Simulation summary

| crystal | space group | system | functional | remark | result |
|---|---|---|---|---|---|
| BaSnTeO6 | P-31c | - | DFT-HSE06 | - | electronic dielectric constant 3.12; refractive index n 1.77; linear birefringence 0.125; normal-incidence reflectivity from ε∞ 0.077; electronic dipole polarizability 14.2 Å³ per formula unit |
| Ca2PdZn6 | P-3m1 | - | DFT-r2SCAN | - | CIELAB lightness 91; CIELAB a* -3; yellowness (b*) 5; chroma C* 6 |
| CoCuInBi(010) | Pmc21 | film thickness 5.5 Å | DFT-HSE06 | doubtful | work function Φ 4.21 eV |
| Sr4CaS5 | I4/mmm | at T = 600 K | r²SCAN+rVV10 | - | lattice thermal conductivity κL of an individual 100 nm crystallite along the a axis 3.2 W/(m K); phonon thermal conductivity in the b direction inside one 100 nm grain 3.2 W/(m K); c-axis κph within one 100 nm crystallite 2.0 W/(m K) |
| NaV(HPO4)2 | C2/c | - | r²SCAN+U | - | energy above the convex hull 3 meV atom⁻¹; mass per unit volume 2.80 g/cm³ |
| Ba2CuGe3 | Fmmm | - | DFT-r2SCAN | - | volume per atom 26.7 Å3/atom |
| Nb6Si | Cmcm | - | DFT-r2SCAN | - | net spin moment 0.00 Bohr magnetons per atom |
| α-BeH2 | - | at T = 300 K | DFT-r2SCAN | - | median mean free path of heat carriers 29 nm; median speed of heat-carrying phonons 5.4 km/s; median phonon scattering time for heat-carrying modes 4.9 ps |
| rhombohedral tellurium trioxide (0001)/orthorhombic BaCu2Se2(001) | - | - | r²SCAN+rVV10 with HSE06 band edges | - | valence-band edge of TeO3 above that of BaCu2Se2 -2.99 eV; conduction-band edge of TeO3 above that of BaCu2Se2 -1.53 eV |
| α-CaF2 | - | V_Ca–Na_Ca | DFT-HSE06 | the host may rearrange around Na_Ca–v_Ca(0); the host may rearrange around v_Ca(+1); a lower state of v_Ca(+1) may be missing | binding energy of the complex (> 0 is attractive) for Fermi level at the host's own trapped hole's level -0.02 eV |
| wurtz-stannite Ag2CdSiS4 | - | O_i | r²SCAN, against HSE06's band edges | - | acceptor ionization energy 1.80 eV; depth of the deepest CTL from the closest band edge 0.40 eV |
| MnRh5 | Cmmm | - | DFT-r2SCAN | - | μ_0M_s 0.28 T; Fermi-level spin polarization 25 % |